First-principles data

We ran r2SCAN+D3(BJ) on zincblende zinc selenide (-1.5% equibiaxial strain in (001)) and found that its calculated bandgap is 1.95 eV. In experiments on ZnSe (F-43m), the band gap is 2.7 eV (p-type).